DFT results

Y3CoAl3Ge2 (P-62m) by r2SCAN -> per-atom electron population of the occupied Y(4d) states 2.2, occupied Y 4d band centre relative to EF -2.65 eV, per-atom electron population of the occupied Co(3d) states 8.0, occupied Co 3d band centre relative to EF -1.74 eV, per-atom electron population of the occupied Al(3p) states 2.2, occupied Al 3p band centre relative to EF -3.45 eV
magnesium titanium selenide (MgTi2Se4) (C2/m) by r2SCAN -> per-atom electron population of the occupied Ti(3d) states 2.7, occupied Ti 3d band centre relative to EF -2.45 eV, per-atom electron population of the occupied Se(4p) states 4.8, occupied Se 4p band centre relative to EF -3.49 eV